First-principles data

We ran HSE on Rb3K(O2)3 (C2/c) and found that its computed band-gap energy is 0.0 eV.
We ran HSE on C5H6N6 (P2/c) and found that its computed band-gap energy is 6.0 eV.
When tetragonal ordered Sr0.75Ca0.25Br2 (I4/mmm, #139) (uniaxially strained by -1.5% along [001]) is calculated with r²SCAN+rVV10, the computed band-gap energy is 4.5 eV.
We ran HSE on orthorhombic bismuth zirconium oxide BiZr31O64 (Amm2, #38) and found that its computed band-gap energy is 1.9 eV.
We ran r²SCAN+rVV10 on C26H38Cl2N2O4Ru2 (P-1) and found that its computed band-gap energy is 2.2 eV.
We ran HSE on orthorhombic barium zirconium selenide BaZrSe3 (Pnma, #62) and found that its computed band-gap energy is 1.0 eV.
We ran HSE on rhombohedral K2ZnGeCl6 (R3, #146) ((10-10) plane strained biaxially by +1.5%) and found that its computed band-gap energy is 4.9 eV.
We ran optB88-vdW on tetragonal Ti-Mo compound Ti2Mo (I4/mmm, #139) and found that its computed band-gap energy is 0.0 eV.
We ran HSE on CsKH2Cl4 (I422) (on the lattice of CsKH2Br4) and found that its computed band-gap energy is 6.2 eV.
When a (0001)-oriented rhombohedral Ta-Ni compound TaNi3 surface (R-3m, #166) (19.2 Å thick) is calculated with HSE, the computed band-gap energy is 0.0 eV.
When monoclinic YSiF7 (P21, #4) is calculated with GW (G₀W₀@r²SCAN), the computed band-gap energy is 12.8 eV.
When monoclinic lanthanum bismuth telluride La5BiTe5 (C2/m, #12) is calculated with HSE, the computed band-gap energy is 0.0 eV.
When rhombohedral ordered Ba0.5Sr0.5S (R-3m, #166) is calculated with HSE, the computed band-gap energy is 3.2 eV.
When orthorhombic Ti-Pt compound Ti2Pt3 (Cmcm, #63) is calculated with TASK, the computed band-gap energy is 0.0 eV.
When monoclinic molybdenum sulfide Mo2S3 (P21/m, #11) is calculated with HSE06+D3, the computed band-gap energy is 0.2 eV.
When Sr4Ni3O9 (P321) is calculated with r²SCAN+U, the computed band-gap energy is 1.6 eV.
When thenardite-type Cd2SiO4 is calculated with HSE, the computed band-gap energy is 3.2 eV.
When tetragonal ScGeSe (P4/nmm, #129) is calculated with r²SCAN, the computed band-gap energy is 0.0 eV.
We ran HSE on tetragonal Mg2Rh5Si2Sb (P4/mbm, #127) and found that its computed band-gap energy is 0.0 eV.
When tetragonal strontium scandium palladium phosphide Sr2ScPd7P3 (I-4m2, #119) is calculated with r²SCAN, the computed band-gap energy is 0.0 eV.
When Cs2K2OI2 (I4/mmm) is calculated with WC, the computed band-gap energy is 1.6 eV.
We ran HSE on monoclinic BaCoTeO5 (C2/c, #15) and found that its computed band-gap energy is 2.8 eV.
When trigonal Cu3Mg8SbO12 (P-31m, #162) is calculated with HSEsol, the computed band-gap energy is 2.8 eV.
When tetragonal B2NP (P-4m2, #115) (uniaxially strained by +2% along [001]) is calculated with DFT-LDA, the computed band-gap energy is 0.6 eV.
We ran HISS on RbMnBr3 (P63/mmc) (remark: not the ground state) and found that its computed band-gap energy is 4.6 eV.
When orthorhombic Hf3NiIr2Zn2Al (Amm2, #38) is calculated with r²SCAN, the computed band-gap energy is 0.0 eV.
In experiments on AgInTe2 (chalcopyrite, I-42d), the band gap is 0.96 eV. When tetragonal silver indium telluride AgInTe2 (P-4m2, #115) is calculated with HSE, the computed band-gap energy is 0.7 eV.
When trigonal lithium zinc scandium sulfide LiZn2ScS4 (P-3m1, #164) is calculated with HSE, the computed band-gap energy is 2.6 eV.
We ran HSE on monoclinic sodium neptunium tin telluride Na3NpSn2Te6 (C2/m, #12) and found that its computed band-gap energy is 0.0 eV.
As measured, Bi2Te3 (phase not stated) has a band gap of 0.15 eV (approximate value). We ran vdW-DF-cx on hexagonal bismuth telluride Bi2Te3 (P63/mmc, #194) and found that its computed band-gap energy is 0.3 eV.
We ran r²SCAN on orthorhombic Fe-Co-Zn compound FeCo3Zn2 (Cmmm, #65) and found that its computed band-gap energy is 0.0 eV.
When Fr2CuCr4O14·2H2O (P-1) is calculated with r²SCAN+U, the computed band-gap energy is 1.6 eV.